DFT results

crystal  symmetry  system  theory  result
CaDyTiNbO4N2  Pc, #7  -  r2SCAN  volume 11.8 Å³/atom
pyrochlore Lu2Ir2O7  -  -  r2SCAN  net moment 0.18 μB/atom
CaMn3O4  Pmn21, #31  -  r2SCAN  gain of the lowest order found, collinear or not, over the try's own 8.2 meV per magnetic atom; gain of a non-collinear order with the crystal held 8.6 meV per magnetic atom; angle between the nearest spins that lie on no one line 122 °; gain of a non-collinear order over the lowest collinear one 8.2 meV per magnetic atom; gain of a non-coplanar order over the lowest flat or collinear one 0.0 meV per magnetic atom; lead of the lowest order, collinear or not, over parallel spins 168 meV per magnetic atom
C26H22N6  P-1, #2  -  r2SCAN+rVV10  mean Bader basin volume (C) 9.7 Å³; mean Bader basin volume (H) 6.3 Å³; mean Bader basin volume (N) 13.8 Å³
junction between In0.0625Al0.125Ga0.8125As0.3125P0.6875 and Ga0.875In0.125P, pseudomorphic on Al0.125Ga0.875P(001)  -  -  HSE06 + SOC  electron barrier from the first layer into the second 0.0556 eV; hole barrier from the first layer into the second 0.155 eV; calculated first layer's gap 1.90 eV; calculated second layer's gap 2.11 eV
Sr3Nb2O8  R-3m  -  r2SCAN  nearest neighbours (Nb–O) 1.83 Å; nearest neighbours (Sr–O) 2.38 Å
Hf2Sn2S7Se  Pm  Bi substituting for Sn (next to 4 S and 2 Se), 1 in 4  r2SCAN+rVV10  calculated gap between filled and empty levels 0.000 eV
tetragonal MgGeAs2(001) on a cubic ZnTe(100) substrate  -  -  r2SCAN+rVV10  shortest distance across 2.41 Å
TiSiGe(010) surface  Fdd2, #43  thickness t = 4.3 Å  LDA  density of states within about 0.2 eV of the Fermi level 0.815 states/eV per atom
Pt2AgZn  P4/mmm, #123  -  r2SCAN  phonon-limited resistivity at 300 K 3.5 μΩ cm
GeSbS  P-1, #2  -  r2SCAN+rVV10  shear modulus 12 GPa; Young's modulus 30 GPa
Ti2Cu(110) surface  I4/mmm, #139  -  r2SCAN  work function 4.01 eV